DFT results

When HfPdIn [P-62m] is calculated with r2SCAN meta-GGA, the Hf 5d partial density of states at the Fermi level per eV per Hf atom is 0.71, the Pd 4d partial density of states at the Fermi level per eV per Pd atom is 0.17, the In 5s partial density of states at the Fermi level per eV per In atom is 0.020 and the In 5p partial density of states at the Fermi level per eV per In atom is 0.13. When vanadium digermanide [Fddd, orthorhombic] is calculated with r2SCAN meta-GGA, the V 3d partial density of states at the Fermi level per eV per V atom is 0.81, the Ge 4s partial density of states at the Fermi level per eV per Ge atom is 0.020 and the Ge 4p partial density of states at the Fermi level per eV per Ge atom is 0.22. When Sc3Rh2Si4 [Pnma, orthorhombic] is calculated with r2SCAN meta-GGA, the Sc 3d partial density of states at the Fermi level per eV per Sc atom is 0.55, the Rh 4d partial density of states at the Fermi level per eV per Rh atom is 0.39 and the Si 3p partial density of states at the Fermi level per eV per Si atom is 0.21. We ran r2SCAN+U+rVV10 on Tl3CoCl6 [Cmc21, orthorhombic] and found that its Tl 6s partial density of states at the Fermi level per eV per Tl atom is 0.55, its Tl 6p partial density of states at the Fermi level per eV per Tl atom is 0.043, its Co 3d partial density of states at the Fermi level per eV per Co atom is 0.19 and its Cl 3p partial density of states at the Fermi level per eV per Cl atom is 0.43. When LaPt2SnSi [P4/nmm, tetragonal] is calculated with r2SCAN meta-GGA, the La 5d partial density of states at the Fermi level per eV per La atom is 0.77, the La 4f partial density of states at the Fermi level per eV per La atom is 0.10, the Pt 5d partial density of states at the Fermi level per eV per Pt atom is 0.34, the Sn 5s partial density of states at the Fermi level per eV per Sn atom is 0.085, the Sn 5p partial density of states at the Fermi level per eV per Sn atom is 0.29 and the Si 3p partial density of states at the Fermi level per eV per Si atom is 0.50. We ran r2SCAN meta-GGA on Ti3Rh5 [Cmmm] and found that its Ti 3d partial density of states at the Fermi level per eV per Ti atom is 0.36 and its Rh 4d partial density of states at the Fermi level per eV per Rh atom is 0.48. We ran r2SCAN meta-GGA on Au8SnSb2 [P-1, triclinic] and found that its Au 5d partial density of states at the Fermi level per eV per Au atom is 0.10, its Sn 5s partial density of states at the Fermi level per eV per Sn atom is 0.093, its Sn 5p partial density of states at the Fermi level per eV per Sn atom is 0.51, its Sb 5s partial density of states at the Fermi level per eV per Sb atom is 0.047 and its Sb 5p partial density of states at the Fermi level per eV per Sb atom is 0.56. When BaMnAl4 [Pmma, orthorhombic] is calculated with r2SCAN meta-GGA, the Ba 5d partial density of states at the Fermi level per eV per Ba atom is 0.28, the Mn 3d partial density of states at the Fermi level per eV per Mn atom is 0.54 and the Al 3p partial density of states at the Fermi level per eV per Al atom is 0.17.